Computed values

Q: What does r²SCAN+U give for orthorhombic calcium copper cobalt fluoride (CaCuCo₂F₈) (space group Cmmm)?
A: The convex hull distance ΔE$_{hull}$ is 60 meV/atom and the crystal density is 4.08 g/cm^3.

Task: estimate the r²SCAN result for Li$_{2}$AgPuCl$_{6}$ (space group R3).
Answer: convex hull distance ΔE$_{hull}$ 32 meV/atom, cohesive energy of the solid 3.61 eV per atom, crystal density 4.13 g/cm^3 and formation energy E$_{f}$ calculated with spin–orbit coupling (SOC) -1.897 eV per atom

Task: estimate the r²SCAN+rVV10 result for CsSrAsCl$_{6}$ (space group P312).
Answer: convex hull distance ΔE$_{hull}$ 118 meV/atom, cohesive energy of the solid 3.34 eV per atom and crystal density 2.64 g/cm^3

Q: What does r²SCAN+rVV10 give for monoclinic potassium gold chloride (KAuCl₃) (space group P2₁/c)?
A: The convex hull distance ΔE$_{hull}$ is 2 meV/atom, the cohesive energy of the solid is 2.97 eV per atom, the crystal density is 4.24 g/cm^3 and the formation energy E$_{f}$ calculated with spin–orbit coupling (SOC) is -1.235 eV per atom.

Task: estimate the r²SCAN result for Ra$_{4}$AcIr$_{3}$O$_{12}$ (space group C2/m).
Answer: convex hull distance ΔE$_{hull}$ 0.0 meV/atom, cohesive energy of the solid 5.36 eV per atom, crystal density 9.72 g/cm^3 and formation energy E$_{f}$ calculated with spin–orbit coupling (SOC) -2.132 eV per atom

Task: estimate the r²SCAN+U result for NaSrCeBr6 (space group P-31c).
Answer: convex hull distance ΔE$_{hull}$ 27 meV/atom and crystal density 3.79 g/cm^3

Task: estimate the r²SCAN result for ordered Mg$_{0.25}$Zn$_{0.75}$F$_{2}$ (space group Cm).
Answer: convex hull distance ΔE$_{hull}$ 68 meV/atom, cohesive energy of the solid 3.93 eV per atom and crystal density 3.89 g/cm^3

Task: estimate the r²SCAN+rVV10 result for Cu3TaTe3S (space group R3m).
Answer: convex hull distance ΔE$_{hull}$ 18 meV/atom, cohesive energy of the solid 4.31 eV per atom, crystal density 6.70 g/cm^3 and formation energy E$_{f}$ calculated with spin–orbit coupling (SOC) -0.388 eV per atom